Compound, Space group, Case, Functional, Remark, Result
Ba3WO6, R-3, -, r2SCAN, -, highest Γ-point phonon frequency of the simulation cell 766.7 1/cm
silver trifluoride, R-3c, -, PBEsol, -, highest Γ-point phonon frequency of the simulation cell 542.3 1/cm
cubic GeTe, Fm-3m, -, r2SCAN, -, highest Γ-point phonon frequency of the simulation cell 84.94 1/cm
Cu2ZnSnSeS3, Cm, -, r2SCAN, -, "highest Γ-point phonon frequency of the simulation cell 317.8 1/cm; energy of mixing ΔE_mix (reference states: Cu2ZnSnS4 and Cu2ZnSnSe4, both in space group P-42m) 4.901 meV per atom"
Ba2AlGa3O8, P3, -, PBEsol, -, highest Γ-point phonon frequency of the simulation cell 902.3 1/cm
PbGeSi4, Cm, -, PET-OMat-S (machine-learned potential), -, highest Γ-point phonon frequency of the simulation cell 480.6 1/cm
AgMnInS3, P1, +1% biaxial strain in the (001) plane, PBEsol, -, highest Γ-point phonon frequency of the simulation cell 329.1 1/cm; largest local magnetic moment (spin contribution) 3.978 μ_B; strain energy per atom 1.125 meV per atom; average of the two in-plane principal stresses (tension taken as positive) 0.806 GPa
SrZnCdF6, P312, -, HSE06, -, "highest Γ-point phonon frequency of the simulation cell 421.4 1/cm; energy of mixing ΔE_mix (reference states: SrZn2F6 and SrCd2F6, both in space group P-31m) 6.847 meV per atom"
MnIr3, P4/mmm, +1.5% biaxial strain in the (110) plane, PET-OMat-S (machine-learned potential), not the ground state, highest Γ-point phonon frequency of the simulation cell 230.8 1/cm; strain energy per atom 10.64 meV per atom; average of the two in-plane principal stresses (tension taken as positive) 8.011 GPa
CaLaPS, R3m, -, PET-MAD-S 1.6 (machine-learned potential), -, highest Γ-point phonon frequency of the simulation cell 266.9 1/cm
ordered Al0.5In0.5Se2, C2/m, -, optPBE-vdW, -, highest Γ-point phonon frequency of the simulation cell 314.9 1/cm
HgAs2, Pna21, -, r2SCAN, -, highest Γ-point phonon frequency of the simulation cell 259.8 1/cm
MgAlGaO4, Imma, -, r2SCAN, -, "highest Γ-point phonon frequency of the simulation cell 733.4 1/cm; energy of mixing ΔE_mix (reference states: MgAl2O4 and MgGa2O4, both in space group Fd-3m) 7.347 meV per atom"
Rb2NaAgTiSe4, C222, -, PET-MAD-S 1.6 (machine-learned potential), -, highest Γ-point phonon frequency of the simulation cell 323.2 1/cm